* CaZrSiB metallic glass (atomic ratio Ca:Zr:Si:B = 54:7:15:24): r2SCAN meta-GGA (remark: a learned potential made the glass) harmonic cV at 100 K 0.388 kJ/(kg K), harmonic cV at 150 K 0.496 kJ/(kg K), harmonic cV at 200 K 0.558 kJ/(kg K), harmonic cV at 250 K 0.596 kJ/(kg K), harmonic cV at room temperature 0.622 kJ/(kg K), harmonic cV at 400 K 0.654 kJ/(kg K)